GaZn3NdBaO7 [P63mc, No. 186] by r²SCAN (remark: 4f levels left out) => energy above the ground-state hull 5 meV/atom, density ρ 5.84 g/cc
Nb6Mn3O11 [P-3m1, No. 164], 300 K by r2SCAN+U => κ_lat (a axis) 13 W/(m·K), lattice thermal conductivity κl in the b direction 13 W/(m·K), lattice thermal conductivity along [001] 11 W/(m·K)
Ba3ZnRu2O9 [P63/mmc] by r²SCAN => distance between the nearest ruthenium and oxygen atoms 1.90 Å, distance between the nearest zinc and oxygen atoms 2.09 Å, distance between the nearest barium and oxygen atoms 2.89 Å
Ti5Al15La3O37 [Cc, No. 9] by r2SCAN+D3(BJ) (remark: doubtful: the cell isn't fully relaxed) => E_form -3.3 eV atom⁻¹
CuInSiS4 [I-4] by HSE06 => calculated minimum direct band gap 2.80 eV
amorphous Ge0.23Sb0.23Te0.25Se0.29 by r2SCAN+rVV10 (remark: a learned potential made the glass; this method failed its lab check; its conductivities tend to be low) => Allen–Feldman thermal conductivity κAF at T = 600 K 0.154 W/(m·K)
RuZnCuO4 [Imma, No. 74] by r2SCAN+U => μ0M 0.30 T
Al4Zn2Sr3 [C2/m, No. 12] by r²SCAN => imaginary part of the interband dielectric function at 0.5 eV 47, imaginary part of the interband dielectric function at 0.75 eV 32, imaginary part of the interband dielectric function at 1 eV 29, imaginary part of the interband dielectric function at 1.25 eV 29, imaginary part of the interband dielectric function at 1.5 eV 20, imaginary part of the interband dielectric function at 2 eV 18